Q: What does r2SCAN with HSE06 band edges give for LaCO [C2/m] (remark: only lower bounds)?
A: The p-type Fermi-level pinning energy relative to the valence band maximum is 3.25 eV and the n-type Fermi-level limit below the conduction band edge is -0.23 eV.

Q: What does r2SCAN+rVV10 with HSE06 band edges give for Zn2TeSe [Cm]?
A: The p-type Fermi-level pinning energy relative to the valence band maximum is -0.57 eV and the n-type Fermi-level limit below the conduction band edge is 0.15 eV.